Calculated properties

| Formula | Symmetry | System | Method | Remark | Result |
|---|---|---|---|---|---|
| KFeTi2O6 | C2/c | - | r2SCAN+U | - | K-site Vzz 2.45 ×10²¹ V/m²; ηQ(K) 0.24; absolute value of the nuclear quadrupole coupling constant of potassium 3.57 MHz; highest K NQR frequency 1.80 MHz; Fe-site Vzz -2.50 ×10²¹ V/m²; ηQ(Fe) 0.92 |
| HfTa2 | P6/mmm | - | vdW-DF3-opt2 | - | mean density of states in a window of roughly ±0.2 eV centred on EF 1.304 states/eV per atom; ⟨vF⟩ 3.265 10⁵ m/s |
| Ho3Li4SbSe8 | R-3m | - | r2SCAN | 4f levels left out | convex hull distance ΔE_hull 7 meV atom⁻¹; volumetric mass density 5.76 g/cc; formation enthalpy with spin-orbit coupling -1.639 eV per atom |
| Cl6KPaRb | P-31c | - | r2SCAN+rVV10 | - | Rb-site Vzz 2.13 ×10²¹ V/m²; ηQ(Rb) 0.00; absolute value of the nuclear quadrupole coupling constant of rubidium 6.86 MHz; highest Rb NQR frequency 3.43 MHz; K-site Vzz 0.83 ×10²¹ V/m²; ηQ(K) 0.00 |
| C13H14F2N6O2 | P-1 | - | r2SCAN+rVV10 | - | ΔHf -0.2 eV per atom |
| Sc2SnTe4 | C2/m | - | HSE06 | - | theoretical band gap 0.4 eV |
| rhombohedral GeSb2Te4(0001) grown on trigonal HfS2(0001) | - | - | r2SCAN+rVV10 with HSE06 band edges | - | valence band offset of the film with respect to the substrate 1.64 eV |
| Cl2F4ReTl2 | C2/m | - | r2SCAN+rVV10 | - | average rhenium spin moment with its induced spin polarisation included 3 μB |
| O8TeTi3 | P1 | - | r2SCAN | - | convex hull distance ΔE_hull 137 meV atom⁻¹; atomization energy per atom 5.88 eV per atom; volumetric mass density 3.04 g/cc; formation enthalpy with spin-orbit coupling -2.624 eV per atom |
| MnSe4Zn3 | I-42m | - | r2SCAN | - | rms thermal displacement of Zn atoms parallel to c at 298 K 0.115 angstrom; rms displacement of Zn perpendicular to c at 298 K 0.116 angstrom; rms thermal displacement of Mn atoms parallel to c at 298 K 0.116 angstrom; rms displacement of Mn perpendicular to c at 298 K 0.115 angstrom; rms thermal displacement of Se atoms parallel to c at 298 K 0.100 angstrom; rms displacement of Se perpendicular to c at 298 K 0.101 angstrom |
| BiS3Sc | R3c | - | r2SCAN | - | B/G 2.39; speed of longitudinal sound waves 4.50 km s⁻¹; vt 2.33 km s⁻¹; vm 2.61 km s⁻¹; Debye temperature 269 K; lower limit of lattice thermal conductivity 0.61 W/m-K |
| Ca2Ge4Ir3Ru | P-4m2 | - | r2SCAN | - | hyperbolic spectral bandwidth Δ(ħω) 0.00 eV; mean imaginary part of the interband dielectric function from 800 to 2500 nm 33 |
| Ca2PtSn3 | Fmmm | - | r2SCAN | - | ΔHf -0.7 eV per atom |
| AlScZr2 | I4/mmm | - | r2SCAN | - | ρ(300 K) 42 μΩ cm |
| CoCr2Ir | I4/mmm | - | r2SCAN+SOC | - | μ_orb of Cr (spins ∥ a) 0.020 μB; μ_orb of Co (spins ∥ a) 0.067 μB |
| monoclinic HfO2 | - | phosphorus hopping between interstitial positions, q = +5 | RPA+ on HSE06's orbitals | this method missed its lab check | migration barrier in the (1 0 0) plane 2.50 eV |
| N4Na2NpPu | P2/m | T = 600 K | r2SCAN | - | ω at 50% κph accumulation 70 cm-1; ω at 90% κph accumulation 200 cm-1 |
| C14H10CuN6O4 | Cc | - | r2SCAN+rVV10 | - | magnetisation μ0M 0.031 T |
| HfN4VZr2 | Cm | +1.5% [100] uniaxial strain | PBEsol+DMFT | - | maximum long-time d-shell magnetic moment in the paramagnetic phase 2.019 μB; largest instantaneous d-shell magnetic moment 2.470 μB |
| zinc-blende HgSe | - | p-type conduction | HSE06+SOC | - | thermopower at 600 K for a doping level of 1e+18 cm⁻³ -52 μV K⁻¹; thermopower at 600 K for a doping level of 1e+19 cm⁻³ 37 μV K⁻¹; thermopower at 600 K for a doping level of 1e+20 cm⁻³ 174 μV K⁻¹; thermopower at 600 K for a doping level of 1e+21 cm⁻³ 79 μV K⁻¹ |
| Al4Ni3Ru | P4/mmm | - | rSCAN | - | mean density of states in a window of roughly ±0.2 eV centred on EF 0.342 states/eV per atom |
| CaPdSn2 | Cmcm | - | r2SCAN | - | DOS at the Fermi level 0.31 per eV per atom |
| Ca4MgSr15 | P4/mmm | - | r2SCAN | - | atomization energy per atom 1.82 eV per atom; volumetric mass density 2.41 g/cc |
| AsSe2 | C2/m | p-type conduction | r2SCAN+SOC | The undoped crystal's own electrons and holes change the coefficient by 10 μV/K or more up to 10¹⁹ per cm³ at 900 K, and the second set's often at heavier doping and lower temperature too. Those values hang on the gap, and on giving electrons and holes the same relaxation time. r2SCAN usually makes a gap too narrow. HSE06 gives these bands a gap of 1.06 eV | max. power factor/τ (T = 300 K) 12 ×10¹⁰ W/(m K² s); max. power factor/τ (T = 600 K) 28 ×10¹⁰ W/(m K² s); max. power factor/τ (T = 900 K) 53 ×10¹⁰ W/(m K² s) |